Computed values

With HSE06, we obtain for a niobium vacancy defect in triclinic MoNb2O8 (P1) (site 1a at 0.37 0.13 0.26) (remark: further charges may be stable) an ε(+/0) − Ev of 1.44 eV, an Ec − ε(+/0) of 1.85 eV, an ε(0/-) − Ev of 1.77 eV, an Ec − ε(0/-) of 1.52 eV, an ε(-/5-) − Ev of 2.46 eV and an Ec − ε(-/5-) of 0.84 eV. Calculations on interstitial cadmium in cubic CdSe (F-43m) with r²SCAN+rVV10 with HSE06 band edges (remark: further charges may be stable) yield an ε(2+/+) − Ev of 1.46 eV, an Ec − ε(2+/+) of 0.06 eV, an ε(+/0) − Ev of 1.51 eV and an Ec − ε(+/0) of 0.01 eV. With HSE06, we obtain for interstitial lithium in orthorhombic Ca7LiGe3H3 (Pnma) an ε(+/0) − Ev of 1.23 eV and an Ec − ε(+/0) of 0.01 eV. With HSE06, we obtain for nitrogen replacing oxygen in orthorhombic Na2KBO3 (Pmmn) (site 4f at 0.54 0.25 0.66) an ε(0/-) − Ev of 3.15 eV and an Ec − ε(0/-) of 1.53 eV. With r2SCAN, we obtain for the yttrium–tantalum complex (Y_Zr–Ta_Hf) in ZrHfO4 (Pc) (an ordered alloy) an ε(+/0) − Ev of -0.08 eV and an ε(0/-) − Ev of 4.05 eV. With DD-RSH-CAM, we obtain for S on As's site in Ti2Ru3As2 (R3m) (site 3a at 0 0 0.74) an ε(+/0) − Ev of 0.57 eV and an Ec − ε(+/0) of 0.00 eV. Calculations on a vanadium vacancy defect in orthorhombic V2ZnO6 (Pbcn) with HSE06 yield an ε(+/0) − Ev of 0.27 eV, an Ec − ε(+/0) of 3.24 eV, an ε(0/-) − Ev of 2.16 eV, an Ec − ε(0/-) of 1.35 eV, an ε(-/2-) − Ev of 2.43 eV and an Ec − ε(-/2-) of 1.08 eV. Calculations on silicon replacing gallium in tetragonal GaAg2BS4 (I-4) with DD-RSH-CAM yield an ε(+/-) − Ev of 2.45 eV and an Ec − ε(+/-) of 0.78 eV.